Computed values

Formula & Space group & Theory & Result \\
\hline
Hf$_6$Ge$_5$ & Ibam, No. 72 & r²SCAN & cell volume V (Z = 4) 816.2 Å³ \\
PbS$_2$ & P2$_1$/c, No. 14 & rVV10 & cell volume V 1277 Å³; number of formula units Z 16 \\
SnCdCuAgS$_4$ & I$\bar{4}$, No. 82 & r²SCAN & cell volume V 364.7 Å³; number of formula units Z 2 \\
PtRuMoTa & Pmmm, No. 47 & GGA-PBEsol & cell volume V 60.40 Å³; number of atoms in the cell 4; volume per atom 15.10 Å³ \\
Cd2SSe & P3m1 & GGA-PBE & cell volume V 110.8 Å³; number of formula units Z 1 \\
ordered Zr$_{0.5}$Ti$_{0.5}$O$_2$ & Pmn2$_1$, No. 31 & rigid-ion Morse (force field) & cell volume V 231.5 Å³; number of atoms in the cell 12 \\
TiZrN$_2$ & P4/mmm, No. 123 & DFT-LDA & cell volume V 41.93 Å³; number of formula units Z 1; volume per atom 10.48 Å³ \\
ZnIrTaMg & F$\bar{4}$3m, No. 216 & SevenNet-0 (machine-learned potential) & cell volume V (16 atoms) 257.6 Å³ \\
Ni$_5$Pt$_3$CoFe$_3$ & Pmm2, No. 25 & GGA-PBE & cell volume V 149.6 Å³; number of formula units Z 1 \\
ordered Mg$_{0.5}$Zn$_{0.5}$Se & R3m, No. 160 & SevenNet-l3i5+D3(BJ) (machine-learned potential) & cell volume V (hexagonal axes) 291.5 Å³; number of atoms in the cell 12 \\
Co2Pd2Mn & R3m & PET-OMat-S (machine-learned potential) & cell volume V (hexagonal axes, Z = 3) 200.4 Å³; volume per atom 13.36 Å³ \\
CaBaTe$_2$ & P4/mmm, No. 123 & HSE & cell volume V 154.6 Å³; number of formula units Z 1 \\
TaTi2SiC4 & P3m1 & r²SCAN & cell volume V (8 atoms) 101.6 Å³; volume per atom 12.70 Å³ \\
AuCuY$_2$ & Fm$\bar{3}$m, No. 225 & r²SCAN & cell volume V (Z = 4) 352.0 Å³ \\
PbGeO3 & Pmmn & r2SCAN+rVV10 & cell volume V (10 atoms) 140.5 Å³ \\
V2Pt3 & Immm & MEAM (force field) & cell volume V 142.4 Å³; number of formula units Z 2 \\
ZrS$_2$ & P$\bar{3}$m1, No. 164 & r2SCAN+rVV10 & cell volume V (3 atoms) 68.52 Å³; volume per atom 22.84 Å³ \\
ZnAsP & C2, No. 5 & GGA-PBEsol & cell volume V 231.9 Å³; number of atoms in the cell 12 \\
RbVI6 & C2/m & GGA-PBEsol & cell volume V (16 atoms) 633.4 Å³ \\
trigonal Mg$_3$Sb$_2$ & - & r2SCAN-L & cell volume V 128.9 Å³; number of atoms in the cell 5; volume per atom 25.78 Å³ \\
MoRuTi$_2$ & P4/mmm, No. 123 & r²SCAN & cell volume V 60.16 Å³; number of formula units Z 1 \\
Al$_2$InSbAs$_2$ & Imm2, No. 44 & GGA-PBEsol & cell volume V (12 atoms) 318.4 Å³ \\
CuNi$_3$ & P4/mmm, No. 123 & r²SCAN & cell volume V (Z = 1) 42.86 Å³; volume per atom 10.71 Å³ \\
Nb3B3C & Cmcm & r²SCAN & cell volume V (28 atoms) 293.4 Å³; volume per atom 10.48 Å³ \\